Computed values

[r²SCAN] Cs2AgF5 (P4/mmm): volume of the unit cell = 181.6 Å³, number of atoms in the cell = 8
[MACE-MPA-0 (machine-learned potential)] Ti2N2O (I4/mmm, #139): volume of the conventional unit cell = 144.8 Å³, number of atoms in the cell = 10
[r²SCAN+rVV10] AlOI (Pca21, #29): unit cell volume = 271.3 Å³, number of formula units Z = 4
[r²SCAN] YZrSbO6 (P-31c, #163): unit cell volume = 239.6 Å³, number of atoms in the cell = 18
[r²SCAN] BaAl2Se4 (Cccm, #66): unit cell volume = 819.6 Å³, number of formula units Z = 4, volume per atom = 29.27 Å³
[r²SCAN] ZrPd6Zn (P4/mmm, #123): conventional cell volume = 122.3 Å³, number of formula units Z = 1
[r²SCAN+rVV10] C4H4BrN2NaO3 (C2/c, #15): cell volume V (Z = 8) = 1350 Å³, volume per atom = 11.25 Å³
[r²SCAN] Ca3Al (Fm-3m): cell volume V (Z = 4) = 500.4 Å³
[r²SCAN+D3(BJ)] CsNaPH (P3m1, #156): unit cell volume = 106.8 Å³, number of atoms in the cell = 4
[r²SCAN] CuPt-ordered GaAlAs2 (R3m, #160): conventional cell volume (hexagonal axes) = 273.9 Å³, number of formula units Z = 3, volume per atom = 22.82 Å³
[LDA] GeSi3 (C2/m, #12): volume of the conventional unit cell = 321.0 Å³, number of formula units Z = 4
[PBE] MgZnSn (F-43m, #216): unit cell volume = 270.0 Å³, number of atoms in the cell = 12
[r²SCAN] MgAuIn (P-62m): unit cell volume (9 atoms) = 181.3 Å³
[PBEsol] Fe2GeO5 (Pnma, #62): unit cell volume (32 atoms) = 391.7 Å³
[PBEsol] Hf2V3Co (R-3m, #166): cell volume V (hexagonal axes, Z = 3) = 271.2 Å³
[GAM] Zr5TaGe4 (P4/m): unit cell volume = 186.7 Å³, number of atoms in the cell = 10
[PBE] SrAg4Bi2 (R-3m, #166): cell volume (hexagonal axes) = 530.3 Å³, number of atoms in the cell = 21
[MS-B86bl] NbZrCu2 (P4mm, #99): unit cell volume (4 atoms) = 64.37 Å³
[r²SCAN] NaCoGa6 (P4/mmm): unit cell volume = 140.8 Å³, number of atoms in the cell = 8
[SevenNet-l3i5 (machine-learned potential)] Pd3CuNi2In6 (R-3, #148): cell volume (hexagonal axes, Z = 3) = 704.8 Å³
[r²SCAN] LaVO4 (P21/c): unit cell volume = 334.3 Å³, number of formula units Z = 4, volume per atom = 13.93 Å³
[r²SCAN+rVV10] Cs2PtSn2 (Cmmm): cell volume = 387.7 Å³, number of atoms in the cell = 10
[PBEsol] MoSi (Pm-3m, #221): volume of the unit cell (2 atoms) = 27.59 Å³
[PET-OMAD-S (machine-learned potential)] LuAsO4 (I41/amd): unit cell volume (24 atoms) = 313.3 Å³
[r²SCAN] OII-TiO2: unit-cell volume (12 atoms) = 102.3 Å³
[PBE] AlRu (R-3m, #166): unit cell volume (hexagonal axes) = 81.27 Å³, number of atoms in the cell = 6, volume per atom = 13.54 Å³
[rev-vdW-DF2] defect chalcopyrite CdIn2Te4 (I-4, #82): unit cell volume (Z = 2) = 497.8 Å³
[PET-MAD-S 1.6+D3(BJ) (machine-learned potential)] AlBNAs (P-6m2, #187): cell volume V = 62.88 Å³, number of atoms in the cell = 4
[r²SCAN] FeSn2Ge (Cmcm, #63): unit cell volume (Z = 40) = 4003 Å³
[PBE] cubic perovskite RbVF3: volume of the unit cell = 75.35 Å³, number of formula units Z = 1
[r²SCAN] LN-type ZnTiO3: volume of the unit cell (hexagonal axes, Z = 6) = 307.8 Å³
[PBEsol] RbKCl4 (P-1, #2): volume of the unit cell = 397.6 Å³, number of atoms in the cell = 12